At the r²SCAN+rVV10 level, Ba2MoN2 (R-3, No. 148) shows a volume of the conventional unit cell (hexagonal axes) of 2668 Å³, a number of formula units Z of 18 and a volume per atom of 29.64 Å³.
According to r²SCAN+U, BaMgVF6 (C2, No. 5) has a volume of the conventional unit cell of 551.2 Å³ and a number of atoms in the cell of 36.
At the PBEsol level, SrCaAlGa (F-43m, No. 216) shows a volume of the conventional unit cell of 423.3 Å³ and a number of formula units Z of 4.
According to r2SCAN, Co4GaSb12 (Im-3) has a volume of the conventional unit cell of 754.1 Å³, a number of formula units Z of 2 and a volume per atom of 22.18 Å³.
According to r²SCAN+rVV10, In2Se3 (indium(III) selenide) (P-3m1, No. 164) has a volume of the conventional unit cell (5 atoms) of 129.3 Å³.
At the SevenNet-l3i5 (machine-learned potential) level, Rb2Ga2SeTe3 (C2, No. 5) shows a volume of the conventional unit cell of 601.7 Å³, a number of formula units Z of 2 and a volume per atom of 37.61 Å³.
According to PBE+D3(BJ), RbLuAsI (R3m, No. 160) has a volume of the conventional unit cell (hexagonal axes, Z = 3) of 398.6 Å³.
According to PBEsol, ordered Sc0.8In0.2N (I4/mmm, No. 139) has a volume of the conventional unit cell of 229.8 Å³ and a number of atoms in the cell of 20.
According to PBE, RhPt4Ga2Si (Pbam, No. 55) has a volume of the conventional unit cell (Z = 2) of 238.4 Å³ and a volume per atom of 14.90 Å³.
At the r2SCAN level, SnGe3Si3C (Pm, No. 6) shows a volume of the conventional unit cell of 321.9 Å³ and a number of atoms in the cell of 16.
According to r2SCAN, NbVRh2Pt2Zn2 (C222) has a volume of the conventional unit cell (16 atoms) of 230.3 Å³.
At the r²SCAN+rVV10 level, RhCoPd2As2 (P-4m2, No. 115) shows a volume of the conventional unit cell (6 atoms) of 86.82 Å³ and a volume per atom of 14.47 Å³.
At the r2SCAN level, CrNiPt2 (P4/mmm, No. 123) shows a volume of the conventional unit cell (Z = 1) of 54.64 Å³.
According to PBE+D3(BJ), CdCl2 (cadmium chloride) (R-3m, No. 166) has a volume of the conventional unit cell (hexagonal axes) of 225.1 Å³, a number of formula units Z of 3 and a volume per atom of 25.01 Å³.
At the r²SCAN+rVV10 level, Ta3CN (Cmcm, No. 63) shows a volume of the conventional unit cell (20 atoms) of 243.0 Å³.
According to MACE-MPA-0 (machine-learned potential), Ti3VW2Rh3Ga3 (Imm2, No. 44) (remark: not the ground state) has a volume of the conventional unit cell of 351.3 Å³, a number of atoms in the cell of 24 and a volume per atom of 14.64 Å³.